At the r2SCAN level, LaAcCrN4 (P21/m) shows an electron density of states mass of 2.7 m_e, an effective density of conduction states at 300 K of 1.1e+20 per cm³, a distance to the next conduction band of 0.40 eV, a hole mass of 5.2 m_e, a hole density of states mass of 11 m_e and an effective density of valence states at 300 K of 9.4e+20 per cm³.
At the r2SCAN level, Ca2GaGeN (P21/m) (T = 600 K) shows a cubic forces at classical thermal displacements percent of harmonic of 26, a four phonon percent of heat carrying phonons scattering of 10 and a tunnelling percent of conductivity of 13.
According to HSE06, a Ti vacancy in anatase titanium dioxide (remark: further charges may be stable) has a transition level above valence band (+4/+3) of 0.49 eV, a transition level below conduction band (+4/+3) of 3.18 eV, a transition level above valence band (+3/0) of 1.27 eV, a transition level below conduction band (+3/0) of 2.39 eV, a transition level above valence band (0/-4) of 1.82 eV and a transition level below conduction band (0/-4) of 1.85 eV.
At the r2SCAN+rVV10 with HSE06 band edges level, a N-for-S substitution in hafnium trisulfide (Cmcm) (Wyckoff position 8g (0.2, 0.91, 0.25)) shows a transition level above valence band (+1/0) of 0.03 eV, a transition level below conduction band (+1/0) of 1.76 eV, a transition level above valence band (0/-1) of 1.02 eV and a transition level below conduction band (0/-1) of 0.77 eV.
According to r2SCAN, Li4CdO3 (R-3m) has a shear modulus of 61 GPa and a Young's modulus of 153 GPa.
According to r2SCAN+rVV10, Ga2BiSb (P-4m2) has a volume of 29.9 Å³ per atom.
At the r2SCAN level, Cs3PbHg2F9 (P-3m1) shows a mean Bader charge (Cs) of 0.92 e, a mean Bader charge (Pb) of 1.60 e, a mean Bader charge (Hg) of 1.30 e and a mean Bader charge (F) of -0.77 e.
According to PBEsol, CsClF2 (C2/m) has a lowest optical phonon at the zone centre (negative if imaginary) of 63.04 cm⁻¹, a mean electronic relative permittivity of 2.175 and a long-wavelength refractive index (mean over directions) of 1.475.
At the r2SCAN level, Ti2NbPd9 (P4/mmm) shows a largest spin moment within a sphere of 0.40 μB.
According to r2SCAN with HSE06 band edges, S on the O site in Na2Ba2UO2S4 (P-1) has an emission width at 300 K (electron capture at charge +1) of 0.48 eV.
At the r2SCAN with HSE06 band edges level, N on O's site in Pb5Ti5O14 (P1) (site 1a at 0.8 0.89 0.59, in the growth that favours it most) (remark: further charges may be stable) shows a formation energy with Fermi level at valence band top (charge +1) of 0.75 eV and a formation energy with Fermi level at valence band top (charge -1) of 1.92 eV.
At the HSE06 level, a (110) slab of double perovskite Ba2InSbO6 (2 O termination above Ba2InSbO2, from the bulk band edges) shows a surface ionization energy of 7.16 eV.
According to r2SCAN+rVV10, C5H8O5Zn (P21/c) has a mean Bader charge (Zn) of 1.42 e, a mean Bader charge (H) of 0.18 e, a mean Bader charge (C) of 0.68 e and a mean Bader charge (O) of -1.26 e.
According to MACE-MPA-0 (machine-learned potential), Pt3PdCoNiSi3Ge3 (Pm) (1/1 SL) has a volume of 14.4 Å³ per atom.
According to rVV10, tin(II) iodide (P3m1) (in the PbI2 lattice) has a lowest optical phonon at the zone centre (negative if imaginary) of 14.65 cm⁻¹.
At the r2SCAN level, a (103) slab of La2MoO6 (I-42m) shows a surface ionization energy of 6.65 eV.
According to r2SCAN+U, NaSrCrF6 (P21/c) has a mean electron effective mass of 8.70 electron masses.
According to r2SCAN+rVV10, a film of cubic barium fluoride (111) on rhombohedral yttrium oxyfluoride (01-12), lattice match 2 has a work of separation of 0.665 J/m², a shortest distance across of 2.18 Å and an interface dipole of -0.666 eV.
According to r2SCAN, Hf4AuC3 (P63/mmc) has a mean Bader basin volume (Hf) of 12.0 Å³, a mean Bader basin volume (Au) of 25.7 Å³ and a mean Bader basin volume (C) of 14.0 Å³.
At the PBEsol level, ScInCO (P63mc) shows a lowest optical phonon at the zone centre (negative if imaginary) of 54.66 cm⁻¹.
According to r2SCAN, B on C's site next to a vacancy of C in C (Fd-3m) (remark: B_C–v_C(-3) may not be converged) has a binding energy (positive if they attract) (B_C(-1) + v_C(-2) → B_C–v_C(-3)) of -1.14 eV.
At the r2SCAN+U level, MgCrP4O12 (C2/c) shows a mean electron effective mass of 2.20 electron masses.
According to r2SCAN+rVV10, C10H8O8Zn (C2/c) has a hole mass (along b) of 0.93 m_e, a hole mass (along c) of 3.8 m_e and a hole mass (normal to the bc plane) of 14 m_e.
At the r2SCAN+rVV10 level, amorphous silicon aluminum oxynitride (Al/(Si+Al) = 0.15, N/(N+O) = 0.5) (remark: a learned potential made the glass) shows a density of 2.81 g/cm³.
At the r2SCAN level, CaCrFeP2 (I-4m2) shows a formation energy of -0.74 eV per atom.
According to r2SCAN, a (10-11) slab of Cu3VTe3S (R3m) (half a plane of Cu termination above Te and, on the other side, half a plane of Cu termination above 2 Te) has a mean surface energy of 0.45 J/m², an empty surface states below conduction bottom of 0.23 eV and a mean tensile surface stress averaged over directions of 0.2 N/m.
According to r2SCAN+rVV10, C24H22I6S6 (P-1) has a nearest neighbours (C–H) of 1.08 Å, a nearest neighbours (C–C) of 1.38 Å, a nearest neighbours (C–S) of 1.69 Å and a nearest neighbours (I–I) of 2.91 Å.
According to r2SCAN, Ag4Sn (C2/m) (+1.2% biaxial strain in the (100) plane) has a volume of 18.6 Å³ per atom.
According to r2SCAN+rVV10, amorphous hafnium aluminum oxynitride (Al/(Hf+Al) = 0.33, N/(N+O) = 0.14) (remark: a learned potential made the glass) has a Cahill-Pohl minimum thermal conductivity at 300 K of 0.99 W/(m K), a Cahill-Pohl minimum thermal conductivity at high temperature of 1.1 W/(m K), a longitudinal speed of sound of 5.08 km/s and a transverse speed of sound of 2.70 km/s.
At the r2SCAN+rVV10 level, tricesium monoxide (P63/mcm) shows a cohesive energy of 2.21 eV/atom and a density of 2.83 g/cm³.
At the MACE-MPA-0 (machine-learned potential) level, KZnAs (P-6m2) shows a formation energy of -0.48 eV per atom.
At the r2SCAN level, BaCu5Si2 (Immm) shows an interband ε2 (0.5 eV) of 51, an interband ε2 (0.75 eV) of 25, an interband ε2 (1 eV) of 14, an interband ε2 (1.25 eV) of 9.9, an interband ε2 (1.5 eV) of 8.5 and an interband ε2 (2 eV) of 10.